Simulation summary

Crystal	Case	Method	Remark	Result
Zr16.67Si16.67O66.67 glass (at.%)	point defect Nb_Zr	DFT-HSE06	this method missed its lab check; a learned potential made the glass; only 2 of 6 sites gave a value	standard deviation of the vertical 0 → -1 trap level above the valence band edge, taken over sites 0.23 eV
Ta28.57O71.43 glass (at.%)	point defect C_i	DFT-HSE06	this method missed its lab check; a learned potential made the glass; only 2 of 6 sites gave a value	standard deviation of the vertical +3 → +2 trap level above the valence band edge, taken over sites 0.98 eV; standard deviation of the vertical 0 → -1 trap level above the valence band edge, taken over sites 0.24 eV
amorphous Si3N4	Yb on Si's site	DFT-HSE06	this method missed its lab check in oxides; a learned potential made the glass; often inside a band	standard deviation of the vertical -1 → -2 trap level above the valence band edge, taken over sites 0.40 eV
Y40O60 glass (at.%)	point defect Bi_Y	DFT-HSE06	this method missed its lab check; a learned potential made the glass	standard deviation of the vertical +2 → +1 trap level above the valence band edge, taken over sites 0.40 eV; standard deviation of the vertical +1 → +2 trap level above the valence band edge, taken over sites 0.29 eV; standard deviation of the vertical +1 → 0 trap level above the valence band edge, taken over sites 0.25 eV; standard deviation of the vertical 0 → +1 trap level above the valence band edge, taken over sites 0.27 eV; standard deviation of the vertical -1 → 0 trap level above the valence band edge, taken over sites 0.36 eV
Hf16.67Si16.67O66.67 glass (at.%)	point defect Sb_Si	DFT-HSE06	this method missed its lab check; a learned potential made the glass	standard deviation of the vertical +1 → 0 trap level above the valence band edge, taken over sites 0.14 eV; standard deviation of the vertical 0 → +1 trap level above the valence band edge, taken over sites 0.17 eV; standard deviation of the vertical 0 → -1 trap level above the valence band edge, taken over sites 0.85 eV; standard deviation of the vertical -1 → 0 trap level above the valence band edge, taken over sites 0.49 eV
amorphous SrTiO3	Nb on Ti's site	DFT-HSE06	this method missed its lab check; a learned potential made the glass	standard deviation of the vertical 0 → +1 trap level above the valence band edge, taken over sites 0.15 eV
amorphous SiO2	Pb on Si's site	DFT-HSE06	this method missed its lab check; a learned potential made the glass; HSE06 spreads holes too much in silica	standard deviation of the vertical +1 → 0 trap level above the valence band edge, taken over sites 0.30 eV; standard deviation of the vertical 0 → -1 trap level above the valence band edge, taken over sites 0.25 eV; standard deviation of the vertical -1 → 0 trap level above the valence band edge, taken over sites 0.15 eV; standard deviation of the vertical -1 → -2 trap level above the valence band edge, taken over sites 0.22 eV; standard deviation of the vertical -2 → -1 trap level above the valence band edge, taken over sites 0.41 eV
amorphous HfO2	interstitial Au	DFT-HSE06	this method missed its lab check; a learned potential made the glass	standard deviation of the vertical +3 → +2 trap level above the valence band edge, taken over sites 0.44 eV; standard deviation of the vertical +2 → +3 trap level above the valence band edge, taken over sites 0.46 eV; standard deviation of the vertical +2 → +1 trap level above the valence band edge, taken over sites 0.46 eV; standard deviation of the vertical +1 → +2 trap level above the valence band edge, taken over sites 0.12 eV; standard deviation of the vertical +1 → 0 trap level above the valence band edge, taken over sites 0.29 eV; standard deviation of the vertical 0 → +1 trap level above the valence band edge, taken over sites 0.39 eV
Te33.33O66.67 glass (at.%)	point defect Ti_Te	DFT-HSE06	this method missed its lab check; a learned potential made the glass	standard deviation of the vertical -1 → 0 trap level above the valence band edge, taken over sites 0.16 eV
amorphous HfAl2O5	interstitial O	DFT-HSE06	this method missed its lab check; a learned potential made the glass	standard deviation of the vertical -1 → -2 trap level above the valence band edge, taken over sites 0.37 eV
amorphous InGaZnO4	Fe on In's site	DFT-HSE06	this method missed its lab check; a learned potential made the glass	standard deviation of the vertical +1 → 0 trap level above the valence band edge, taken over sites 0.27 eV; standard deviation of the vertical -1 → 0 trap level above the valence band edge, taken over sites 0.17 eV
Ge33.33O66.67 glass (at.%)	point defect In_Ge	DFT-HSE06	this method missed its lab check; a learned potential made the glass	standard deviation of the vertical 0 → -1 trap level above the valence band edge, taken over sites 0.35 eV; standard deviation of the vertical -1 → 0 trap level above the valence band edge, taken over sites 0.13 eV
La18.18Si18.18O63.64 glass (at.%)	point defect Ba_La	DFT-HSE06	this method missed its lab check; a learned potential made the glass	standard deviation of the vertical 0 → -1 trap level above the valence band edge, taken over sites 0.28 eV
La18.18Hf18.18O63.64 glass (at.%)	point defect v_O	DFT-HSE06	this method missed its lab check; a learned potential made the glass; only 2 of 6 sites gave a value	standard deviation of the vertical 0 → -1 trap level above the valence band edge, taken over sites 0.11 eV
Zr18.18Al18.18O63.64 glass (at.%)	point defect C_O	DFT-HSE06	this method missed its lab check; a learned potential made the glass	standard deviation of the vertical +2 → +1 trap level above the valence band edge, taken over sites 0.22 eV; standard deviation of the vertical +1 → +2 trap level above the valence band edge, taken over sites 0.43 eV; standard deviation of the vertical +1 → 0 trap level above the valence band edge, taken over sites 0.62 eV; standard deviation of the vertical 0 → +1 trap level above the valence band edge, taken over sites 0.40 eV; standard deviation of the vertical -1 → 0 trap level above the valence band edge, taken over sites 0.29 eV; standard deviation of the vertical -1 → -2 trap level above the valence band edge, taken over sites 0.53 eV
Zr33.33O66.67 glass (at.%)	point defect O_i	DFT-HSE06	this method missed its lab check; a learned potential made the glass; only 3 of 6 sites gave a value; often inside a band	standard deviation of the vertical 0 → +1 trap level above the valence band edge, taken over sites 0.04 eV